r²SCAN+rVV10 run on C₁₁H₁₃NO₃S [P1̄] finished: density of states effective mass for electrons = 7.6 m₀, effective conduction band density of states (300 K) = 5.3e+20 per cm³, gap to the next-higher conduction band = 0.18 eV, density of states effective mass of holes = 17 m₀, effective density of states in the valence band at 300 K = 1.7e+21 per cm³, splitting of the top two valence bands = 0.04 eV
r²SCAN+rVV10 run on CsRbS [P4/nmm] finished: shear elastic modulus = 7.0 GPa, elastic modulus = 18.5 GPa, Poisson ratio = 0.33, calculated density = 3.39 g/cm3, bulk modulus B = 17.6 GPa, universal anisotropy index A^U = 0.18
r²SCAN+rVV10 run on amorphous Si95Al5 oxide (remark: a learned potential made the glass; the cells have voids) finished: average Born effective charge of Al = 2.61 e, average Born effective charge of O = -1.60 e, average Born effective charge of Si = 3.20 e
DFT (PBEsol) run on Ga₂AlB₂As₅ [R3m], R3m order with 10% unlike pairs finished: mean atomic volume = 19 Å^3/atom
DFT (r2SCAN) run on Ti₄AuGeN₂ [P6̄m2] finished: interband ε_2 at 0.5 eV = 67, interband ε_2 at 0.75 eV = 49, interband ε_2 at 1 eV = 59, interband ε_2 at 1.25 eV = 36, interband ε_2 at 1.5 eV = 28, interband ε_2 at 2 eV = 19
r²SCAN+rVV10 run on VTe₂ [R3m], on the lattice of TaTe2 finished: lowest optical phonon frequency at Γ (imaginary shown as negative) = 88.57 cm^-1
DFT (r2SCAN) run on YNb₃Fe₈ [P3m1] finished: Drude plasma frequency = 2.51 eV, root-mean-square Fermi velocity = 2.14 ×10⁵ m/s, interconnect figure of merit ρλ = 18.3 ×10⁻¹⁶ Ω m², min. plasma freq. = 2.36 eV, maximum plasma frequency = 2.58 eV, ρ_0λ along the best axis = 18.1 ×10⁻¹⁶ Ω m²
PET-OMat-S (machine-learned potential) run on Mn₇Sn [Fm3̄m] finished: bulk elastic modulus = 223 GPa
DFT (r2SCAN) run on SrGeS₂ [Pm], at 300 K finished: wavenumber below which modes carry 50% of the heat in a polycrystal with 100 nm grains = 66 cm^-1, wavenumber below which modes carry 90% of the heat in a polycrystal with 100 nm grains = 158 cm^-1
r²SCAN+rVV10 with HSE06 band edges run on Nb₂S₉ [P1̄], substitutional P impurity at the S site, site 2i at 0.01 0.58 0.79, in the growth that favours it most finished: formation energy (E_F = E_g/2) = 0.98 eV
DFT (r2SCAN) run on Ac2MnN4 [P21/m] finished: 3d-projected local density of states at the Fermi level per eV per manganese atom = 1.03, 6d-projected local density of states at the Fermi level per eV per actinium atom = 0.12, 5f-projected local density of states at the Fermi level per eV per actinium atom = 0.048, 2p-projected local density of states at the Fermi level per eV per nitrogen atom = 0.25
DFT (r2SCAN) run on Hf₂FeSi [Cmcm] finished: absolute value of the spin moment μ_S at the Fe site (SOC included) = 1.42 Bohr magnetons, total m_s (with SOC) = 0.70 μB per formula unit
DFT (r2SCAN) run on BaCa₂Pt₂ [I4/mmm] finished: E_f = -0.8 eV atom⁻¹
DFT (r2SCAN) run on L12 Cu₃Ag, at 600 K finished: size of cubic forces relative to harmonic forces in per cent for classical thermal motion = 28, Γ_4ph as a percentage of Γ_total for heat-carrying phonons = 21, percentage contribution of tunneling to thermal conductivity = 14
hybrid DFT (HSE06) run on NaSeBr4 [P-1] finished: calculated direct band gap = 1.09 eV
r²SCAN+rVV10 run on C₁₈H₆Br₂N₂O₂ [P2₁/c] finished: mean atomic volume = 12 Å^3/atom
r²SCAN+rVV10 run on YAgIn₂ [I4/mmm] finished: bulk elastic modulus = 72 GPa
r²SCAN+rVV10 run on CsTbSiS₄ [P2₁2₁2₁] finished: c_v at 298 K = 0.344 J/g·K
DFT (r2SCAN) run on Ca₂Pd₂Pt₆P [Amm2] finished: mean Bader atomic volume of calcium = 13.1 Å^3, mean Bader atomic volume of palladium = 17.1 Å^3, mean Bader atomic volume of platinum = 20.6 Å^3, mean Bader atomic volume of phosphorus = 13.7 Å^3
DFT (r2SCAN) run on LiAgZn2F8 [Cmmm] finished: electron mass parallel to the a-axis = 2.9 m₀, electron effective mass along [001] = 3.4 m₀
HSE12s run on TaGeAs [P3₂12] finished: mean atomic volume = 16 Å^3/atom
DFT (r2SCAN) run on MoPdNi₂Ge₂ [P4mm], -1.5% uniaxial strain along [001] (remark: without LO-TO splitting) finished: top zone-centre optical mode = 284 cm^-1
rVV10 run on HfSn₂S₆ [R3̄] finished: CBM effective mass = 0.50 m₀
DFT (r2SCAN) run on Y₂IrAuAl₄ [Amm2] finished: reflectance at 450 nm = 48 %, reflectance at 550 nm = 53 %, reflectance at 633 nm = 58 %, reflectance at 650 nm = 57 %